When Pd in Fm-3m is calculated with DFT (r2SCAN), the unit cell volume (4 atoms) is 59.67 Å³. When Ga4AlBAs6 in P3m1, trigonal is calculated with DFT-PBEsol, the unit cell volume is 254.7 Å³ and the number of atoms in the cell is 12. When Y2ScZnC in P4/mmm, tetragonal is calculated with DFT (r2SCAN), the unit cell volume is 107.6 Å³ and the number of atoms in the cell is 5. When Lu2HfO5 in C2/c, monoclinic is calculated with SevenNet-l3i5 (machine-learned potential), the unit cell volume is 438.0 Å³ and the number of formula units Z is 4. We ran DFT (r2SCAN) on Ni2AlGe3 in C2221 and found that its unit cell volume (Z = 4) is 343.4 Å³. We ran DFT (r2SCAN) on Na2ClBr in R-3m, rhombohedral and found that its unit cell volume (hexagonal axes) is 289.7 Å³ and its number of formula units Z is 3. When TiPd2 in I4/mmm is calculated with MACE-MPA-0 (machine-learned potential), the unit cell volume (6 atoms) is 93.91 Å³. We ran r2SCAN+rVV10 on Mn2ZnAs2 in P-3m1, trigonal and found that its unit cell volume is 96.00 Å³, its number of atoms in the cell is 5 and its volume per atom is 19.20 Å³. We ran PET-OMat-S (machine-learned potential) on MnFeCo2 in Imm2, orthorhombic and found that its unit cell volume (8 atoms) is 93.19 Å³. When YScO3 in Pnma is calculated with SCAN+rVV10, the unit cell volume (Z = 4) is 243.6 Å³. We ran HSE06+D3 on Ga2TeSe in P-6m2 and found that its unit cell volume is 447.6 Å³ and its number of formula units Z is 4. When KRb2Sc3Te6 in Cm, monoclinic is calculated with DFT (LDA), the unit cell volume is 754.3 Å³ and the number of atoms in the cell is 24. We ran DFT (r2SCAN) on K2BiSbTe4 in R-3m and found that its unit cell volume (hexagonal axes, 24 atoms) is 877.2 Å³ and its volume per atom is 36.55 Å³. We ran DFT-PBEsol on Cd3ZnTe4 in P-43m, cubic and found that its unit cell volume (8 atoms) is 260.4 Å³. We ran DFT (r2SCAN) on Ba4S3Cl2 in C2/m and found that its unit cell volume (18 atoms) is 670.1 Å³. We ran hybrid DFT (HSE06) on NiMnF6 in R-3, rhombohedral and found that its unit cell volume (hexagonal axes) is 292.8 Å³, its number of formula units Z is 3 and its volume per atom is 12.20 Å³.